Calculated properties

- zinc-blende GeSi in No. 216, Zn-for-Ge substitution: r²SCAN with HSE06 band edges (remark: further charges may be stable) no. of unpaired e⁻ (charge 0) 0.00, no. of unpaired e⁻ (charge -1) 1, no. of unpaired e⁻ (charge -2) 0.00
- Ag2CrZr2S6 in No. 13: HSE calculated band gap 0.0 eV
- HfZrO4 in Pc, La on Zr's site next to W on Hf's site, an ordered alloy: r²SCAN (remark: La_Zr–W_Hf(-7) may not be converged; some electrons of La_Zr–W_Hf(-7) may be the host's own; the host may rearrange around La_Zr–W_Hf(-7); some electrons of W_Hf(-6) may be the host's own; W_Hf(-6) may not be converged; the host may rearrange around W_Hf(-6)) pairing energy (positive if bound) for La_Zr′ + W_Hf′′′′′′ -> (La_Zr–W_Hf)′′′′′′′ -0.25 eV
- CsTiSn2Cl8 in P-1: r²SCAN+U+rVV10 shifted to the HSE06 gap n(0) 1.92, high-frequency dielectric constant ε∞ 3.70, index of refraction n for 589 nm light 1.99, birefringence in the long-wavelength limit 0.113, optical birefringence at 589 nm 0.134, Abbe's number 18
- LaNi2P2 in I4/mmm: r²SCAN, quasi-harmonic to first order (remark: relaxed again to a c axis 9% longer than its try's) mean linear thermal expansion coefficient at 300 K from r2SCAN 8.3 ppm/K, r²SCAN mean coefficient of linear thermal expansion (CLTE) between 300 and 1000 K 9.2 ppm/K, average Grüneisen parameter at 300 K (r2SCAN) 1.051, isochoric temperature derivative of pressure at 300 K from r2SCAN 2.52 MPa/K
- BaBS3 in No. 1: r²SCAN and r²SCAN+rVV10 (remark: signs depend on the cell's orientation) electro-optic coefficient r13 -1.06 pm/V, electro-optic coefficient r61 -0.99 pm/V, electro-optic coefficient r23 0.98 pm/V, electro-optic coefficient r32 -0.87 pm/V, electro-optic coefficient r63 0.83 pm/V, electro-optic coefficient r51 -0.64 pm/V
- Nb3Ge2 in P4/mbm: r²SCAN+rVV10 B0 191 GPa
- RbNaNbCl6 in No. 163: r²SCAN+rVV10 Vzz at the Cl nucleus 8.74 ×10²¹ V/m², Cl-site field-gradient asymmetry parameter 0.49, Cl quadrupolar coupling constant CQ (absolute value) 17.3 MHz, max. NQR freq. (Cl) 8.96 MHz
- CaSr3S4 in No. 65: r²SCAN (remark: without LO-TO splitting) maximum zone-center phonon frequency (no LO-TO splitting) 264 1/cm
- InSb3Se6 in P21/m: r²SCAN+rVV10, without spin-orbit coupling, averaged at 300 K, over all directions mean hole effective mass mh* 1.54 m₀
- LuBiO3 in No. 15, native O interstitial, at the allowed chemical potentials that minimize its formation energy: r²SCAN with HSE06 band edges energy of formation for net charge +2 with the electron chemical potential at the VBM -0.13 eV, energy of formation for net charge +1 with the electron chemical potential at the VBM 0.90 eV, energy of formation for net charge 0 with the electron chemical potential at the VBM 1.52 eV, energy of formation for net charge -1 with the electron chemical potential at the VBM 3.54 eV, energy of formation for net charge -2 with the electron chemical potential at the VBM 5.02 eV
- La3AuGa2 in No. 123: LDA average volume per atom 25 Å3/atom